Sn substituting for Pt in Pt3In7 (Im-3m) (1 in 12) was studied in rVV10 (remark: doubtful: it includes the strain energy of another functional's geometry), where its substitution energy equals 2.2 eV.

Within r²SCAN+rVV10 with HSE06 band edges, a film of CrO2 (100) on AgAlTe2 (110) (remark: this method failed a lab check: a barrier's change between two metals on one substrate) is found to have an electron barrier of 1.88 eV and a hole barrier of 0.0817 eV.

monoclinic Cd6SSeTe4 (Cm, monoclinic) was studied in vdW-DF2, where its bulk modulus equals 20 GPa.

Within HSE06, Li2CaPuCl8 (P-1) is found to have a calculated least direct gap of 2.61 eV.

Within r²SCAN+U, cubic Cu3Mn4ThO12 (Im-3, cubic) is found to have a sizes of spin moments (with spin-orbit coupling, Cu) of 0.66 μB, a sizes of spin moments (with spin-orbit coupling, Mn) of 3.11 μB and a net spin moment (with spin-orbit coupling) of 11.00 μB per formula unit.

Within r²SCAN with HSE06 band edges, the Li_Sr defect in orthorhombic Sr2LaGaO5 (Fmmm, orthorhombic) (site 8g at 0.17 0 0) is found to have a transition level above valence band (0/-1) of 0.86 eV and a transition level below conduction band (0/-1) of 4.12 eV.

Within r²SCAN+U, triclinic ordered Cs3In0.5Ga0.5Nb4W4O24 (P1, triclinic) is found to have an energy of formation of -2.6 eV/atom.

Within r2SCAN, monoclinic Pd7Ga3 (C2/m, monoclinic) is found to have an elastic constant (C11) of 241 GPa, an elastic constant (C12) of 151 GPa, an elastic constant (C13) of 120 GPa, an elastic constant (C22) of 243 GPa, an elastic constant (C23) of 132 GPa and an elastic constant (C33) of 224 GPa.